Calculated properties

At the r2SCAN level, tetragonal Ga2CoFe [P4/mmm, no. 123] shows a Ga 4p PDOS per atom integrated over occupied states of 2.4 and a centre of gravity of the occupied Ga 4p states with respect to the Fermi energy of -4.58 eV.
According to r2SCAN, Li4Cd2Sn [R-3m] has a Cd 4d PDOS per atom integrated over occupied states of 10, a centre of gravity of the occupied Cd 4d states with respect to the Fermi energy of -9.16 eV, a Sn 5s PDOS per atom integrated over occupied states of 1.6, a centre of gravity of the occupied Sn 5s states with respect to the Fermi energy of -7.07 eV, a Sn 5p PDOS per atom integrated over occupied states of 4.2 and a centre of gravity of the occupied Sn 5p states with respect to the Fermi energy of -1.80 eV.
According to r²SCAN+rVV10, TcCl3 [C2/m] has a Tc 4d PDOS per atom integrated over occupied states of 5.6, an occupied Tc 4d band center relative to the valence band maximum of -2.93 eV, a Cl 3p PDOS per atom integrated over occupied states of 5.3 and an occupied Cl 3p band center relative to the valence band maximum of -4.42 eV.
According to r²SCAN+rVV10, monoclinic GaHgCl3 [P21, no. 4] has a Hg 5d PDOS per atom integrated over occupied states of 9.9, an occupied Hg 5d band center relative to the valence band maximum of -5.13 eV, a Ga 4s PDOS per atom integrated over occupied states of 1.1, an occupied Ga 4s band center relative to the valence band maximum of -6.52 eV, a Ga 4p PDOS per atom integrated over occupied states of 1.7 and a Cl 3p PDOS per atom integrated over occupied states of 5.4.
According to r²SCAN+rVV10, monoclinic SnAgNaSe3 [P21/m, no. 11] has an Ag 4d PDOS per atom integrated over occupied states of 9.8, an occupied Ag 4d band center relative to the valence band maximum of -3.67 eV, a Sn 5s PDOS per atom integrated over occupied states of 1.3, an occupied Sn 5s band center relative to the valence band maximum of -7.98 eV, a Sn 5p PDOS per atom integrated over occupied states of 2.0 and a Se 4p PDOS per atom integrated over occupied states of 4.7.
At the r2SCAN level, monoclinic ZnRh5Ti6 [C2/m, no. 12] shows a Ti 3d PDOS per atom integrated over occupied states of 2.8, a centre of gravity of the occupied Ti 3d states with respect to the Fermi energy of -2.16 eV, a Rh 4d PDOS per atom integrated over occupied states of 8.3, a centre of gravity of the occupied Rh 4d states with respect to the Fermi energy of -3.26 eV, a Zn 3d PDOS per atom integrated over occupied states of 9.9 and a centre of gravity of the occupied Zn 3d states with respect to the Fermi energy of -7.42 eV.
At the r2SCAN level, tetragonal IrNi2Cr [P4/mmm, no. 123] shows a Cr 3d PDOS per atom integrated over occupied states of 5.0, a centre of gravity of the occupied Cr 3d states with respect to the Fermi energy of -2.55 eV, a Ni 3d PDOS per atom integrated over occupied states of 8.8, a centre of gravity of the occupied Ni 3d states with respect to the Fermi energy of -2.15 eV, an Ir 5d PDOS per atom integrated over occupied states of 8.0 and a centre of gravity of the occupied Ir 5d states with respect to the Fermi energy of -3.56 eV.
At the r2SCAN level, monoclinic Pt2Rh3Fe4 [C2/m, no. 12] shows a Fe 3d PDOS per atom integrated over occupied states of 6.4, a centre of gravity of the occupied Fe 3d states with respect to the Fermi energy of -3.59 eV, a Rh 4d PDOS per atom integrated over occupied states of 8.4, a centre of gravity of the occupied Rh 4d states with respect to the Fermi energy of -2.68 eV, a Pt 5d PDOS per atom integrated over occupied states of 9.0 and a centre of gravity of the occupied Pt 5d states with respect to the Fermi energy of -3.80 eV.
According to r2SCAN, cubic RhYBa2O6 [Fm-3m, no. 225] has an O 2p PDOS per atom integrated over occupied states of 5.0 and a centre of gravity of the occupied O 2p states with respect to the Fermi energy of -2.74 eV.
According to r²SCAN+U, trigonal InFe2Ba3O9 [P-3m1, no. 164] has an In 5p PDOS per atom integrated over occupied states of 0.7, a centre of gravity of the occupied In 5p states with respect to the Fermi energy of -3.94 eV, an O 2p PDOS per atom integrated over occupied states of 5.1 and a centre of gravity of the occupied O 2p states with respect to the Fermi energy of -1.96 eV.
According to r²SCAN+rVV10, monoclinic Al4InAgSe8 [C2, no. 5] has an Ag 4d PDOS per atom integrated over occupied states of 9.8, an occupied Ag 4d band center relative to the valence band maximum of -2.69 eV, an In 5s PDOS per atom integrated over occupied states of 1.0, an occupied In 5s band center relative to the valence band maximum of -6.28 eV, an In 5p PDOS per atom integrated over occupied states of 1.5 and an Al 3p PDOS per atom integrated over occupied states of 1.7.
At the r2SCAN level, Hf3NiAl2C [Fd-3m] shows a C 2p PDOS per atom integrated over occupied states of 3.3 and a centre of gravity of the occupied C 2p states with respect to the Fermi energy of -3.46 eV.
According to r²SCAN+rVV10, monoclinic C5H9N3O [P21/c, no. 14] has a C 2p PDOS per atom integrated over occupied states of 2.7, an occupied C 2p band center relative to the valence band maximum of -5.46 eV, a H 1s PDOS per atom integrated over occupied states of 0.6, an occupied H 1s band center relative to the valence band maximum of -6.43 eV, an O 2p PDOS per atom integrated over occupied states of 4.8 and an occupied O 2p band center relative to the valence band maximum of -4.03 eV.
At the r2SCAN level, rhombohedral SnIn3Na3S8 [R-3m, no. 166] shows a S 3p PDOS per atom integrated over occupied states of 4.8 and an occupied S 3p band center relative to the valence band maximum of -1.68 eV.
According to r2SCAN, Sr5Ag5Zn2 [C2/m] has an Ag 4d PDOS per atom integrated over occupied states of 9.9, a centre of gravity of the occupied Ag 4d states with respect to the Fermi energy of -5.02 eV, a Zn 3d PDOS per atom integrated over occupied states of 10 and a centre of gravity of the occupied Zn 3d states with respect to the Fermi energy of -7.63 eV.
According to r²SCAN+U+rVV10, monoclinic W2O2Te3Se4Cl8 [Cc, no. 9] has a W 5d PDOS per atom integrated over occupied states of 3.5, an occupied W 5d band center relative to the valence band maximum of -4.80 eV, an O 2p PDOS per atom integrated over occupied states of 4.7, an occupied O 2p band center relative to the valence band maximum of -5.23 eV, a Te 5s PDOS per atom integrated over occupied states of 1.9 and an occupied Te 5s band center relative to the valence band maximum of -11.34 eV.
At the r²SCAN+U level, Ni2InSbO6 [R3] shows a Ni 3d PDOS per atom integrated over occupied states of 8.2, an occupied Ni 3d band center relative to the valence band maximum of -2.41 eV, an In 5s PDOS per atom integrated over occupied states of 0.5, an occupied In 5s band center relative to the valence band maximum of -5.42 eV, an In 5p PDOS per atom integrated over occupied states of 0.7 and an occupied In 5p band center relative to the valence band maximum of -4.08 eV.
At the r2SCAN level, monoclinic FeHf2Ge [P21/m, no. 11] shows a Ge 4p PDOS per atom integrated over occupied states of 3.2 and a centre of gravity of the occupied Ge 4p states with respect to the Fermi energy of -3.35 eV.
At the r²SCAN+rVV10 level, monoclinic (C3H5ON2)(NO3) [Cc, no. 9] shows a C 2p PDOS per atom integrated over occupied states of 2.7, an occupied C 2p band center relative to the valence band maximum of -4.90 eV, a H 1s PDOS per atom integrated over occupied states of 0.6, an occupied H 1s band center relative to the valence band maximum of -7.16 eV, an O 2p PDOS per atom integrated over occupied states of 4.5 and an occupied O 2p band center relative to the valence band maximum of -3.35 eV.
According to r2SCAN, monoclinic Sc6As2S [C2/m, no. 12] has a Sc 3d PDOS per atom integrated over occupied states of 1.9, a centre of gravity of the occupied Sc 3d states with respect to the Fermi energy of -1.74 eV, an As 4s PDOS per atom integrated over occupied states of 1.6, a centre of gravity of the occupied As 4s states with respect to the Fermi energy of -11.58 eV, an As 4p PDOS per atom integrated over occupied states of 4.1 and a centre of gravity of the occupied As 4p states with respect to the Fermi energy of -3.58 eV.
According to r2SCAN, trigonal Ga3Ru4Ti2 [P-3m1, no. 164] has a Ti 3d PDOS per atom integrated over occupied states of 2.7, a centre of gravity of the occupied Ti 3d states with respect to the Fermi energy of -2.41 eV, a Ru 4d PDOS per atom integrated over occupied states of 7.4, a centre of gravity of the occupied Ru 4d states with respect to the Fermi energy of -2.53 eV, a Ga 4s PDOS per atom integrated over occupied states of 1.0 and a centre of gravity of the occupied Ga 4s states with respect to the Fermi energy of -7.58 eV.
At the r2SCAN level, tetragonal Ti2ZrHfP2 [I4mm, no. 107] shows a P 3p PDOS per atom integrated over occupied states of 3.8 and a centre of gravity of the occupied P 3p states with respect to the Fermi energy of -4.46 eV.
According to r2SCAN, rhombohedral Cr2MnCoSe6 [R3, no. 146] has a Se 4p PDOS per atom integrated over occupied states of 4.6 and a centre of gravity of the occupied Se 4p states with respect to the Fermi energy of -3.28 eV.
According to r2SCAN, ScPt5Zn4 [P4/mmm] has a Sc 3d PDOS per atom integrated over occupied states of 1.9, a centre of gravity of the occupied Sc 3d states with respect to the Fermi energy of -3.10 eV, a Pt 5d PDOS per atom integrated over occupied states of 9.2, a centre of gravity of the occupied Pt 5d states with respect to the Fermi energy of -3.65 eV, a Zn 3d PDOS per atom integrated over occupied states of 10 and a centre of gravity of the occupied Zn 3d states with respect to the Fermi energy of -7.53 eV.
At the r2SCAN level, MgGa6Sn2 [C2/m] shows a Ga 4s PDOS per atom integrated over occupied states of 1.2, a centre of gravity of the occupied Ga 4s states with respect to the Fermi energy of -5.68 eV, a Ga 4p PDOS per atom integrated over occupied states of 2.0, a centre of gravity of the occupied Ga 4p states with respect to the Fermi energy of -4.01 eV, a Sn 5s PDOS per atom integrated over occupied states of 1.5 and a centre of gravity of the occupied Sn 5s states with respect to the Fermi energy of -6.72 eV.
At the r2SCAN level, La2Au4Zn5 [Fmmm] shows a La 5d PDOS per atom integrated over occupied states of 2.5, a centre of gravity of the occupied La 5d states with respect to the Fermi energy of -2.58 eV, a La 4f PDOS per atom integrated over occupied states of 0.2, a centre of gravity of the occupied La 4f states with respect to the Fermi energy of -2.12 eV, an Au 5d PDOS per atom integrated over occupied states of 9.7 and a centre of gravity of the occupied Au 5d states with respect to the Fermi energy of -5.06 eV.
At the r²SCAN+rVV10 level, triclinic C12H13CsO9 [P-1, no. 2] shows a Cs 5p PDOS per atom integrated over occupied states of 6.0, an occupied Cs 5p band center relative to the valence band maximum of -6.34 eV, a H 1s PDOS per atom integrated over occupied states of 0.6, an occupied H 1s band center relative to the valence band maximum of -5.88 eV, a C 2p PDOS per atom integrated over occupied states of 2.5 and an occupied C 2p band center relative to the valence band maximum of -4.94 eV.
According to r²SCAN+rVV10, HgZn3Se4 [Pmn21] has a Hg 5d PDOS per atom integrated over occupied states of 10, an occupied Hg 5d band center relative to the valence band maximum of -6.52 eV, a Zn 3d PDOS per atom integrated over occupied states of 10, an occupied Zn 3d band center relative to the valence band maximum of -6.55 eV, a Se 4p PDOS per atom integrated over occupied states of 5.1 and an occupied Se 4p band center relative to the valence band maximum of -2.58 eV.
At the r²SCAN+rVV10 level, triclinic C6H11Cl5OZr [P-1, no. 2] shows an O 2p PDOS per atom integrated over occupied states of 4.6, an occupied O 2p band center relative to the valence band maximum of -4.19 eV, a Cl 3p PDOS per atom integrated over occupied states of 5.3 and an occupied Cl 3p band center relative to the valence band maximum of -1.28 eV.
At the r²SCAN+rVV10 level, monoclinic C14H14AgN5O3 [P2/c, no. 13] shows a N 2p PDOS per atom integrated over occupied states of 3.1, an occupied N 2p band center relative to the valence band maximum of -5.20 eV, a H 1s PDOS per atom integrated over occupied states of 0.7 and an occupied H 1s band center relative to the valence band maximum of -6.12 eV.
According to r²SCAN+U, monoclinic VZrO4 [P21/c, no. 14] has a Zr 4d PDOS per atom integrated over occupied states of 1.7, an occupied Zr 4d band center relative to the valence band maximum of -4.29 eV, a V 3d PDOS per atom integrated over occupied states of 2.9, an occupied V 3d band center relative to the valence band maximum of -3.17 eV, an O 2p PDOS per atom integrated over occupied states of 4.9 and an occupied O 2p band center relative to the valence band maximum of -3.27 eV.
At the r2SCAN level, monoclinic YLa4N4 [C2/m, no. 12] shows a N 2p PDOS per atom integrated over occupied states of 4.0 and a centre of gravity of the occupied N 2p states with respect to the Fermi energy of -2.94 eV.